Task: estimate the r²SCAN+D4+SOC result for a (110)-oriented surface of In₂SbSe (#123) (slab thickness = 5.9 Å) (remark: doubtful: it includes the strain energy of another functional's geometry).
Answer: surface energy 0.3 J/m2

Task: estimate the r²SCAN result for the (10-1) surface of Zr2BeAs (P21/m).
Answer: surface energy 2.0 J/m2

Q: What does r²SCAN give for a (0001)-oriented surface of CuGePSe (#160)?
A: The surface energy is 0.6 J/m2.

Task: estimate the GGA-PBEsol result for a (103)-oriented surface of C₃CoLa₃ (#123) (non-spin-polarized).
Answer: surface energy 0.5 J/m2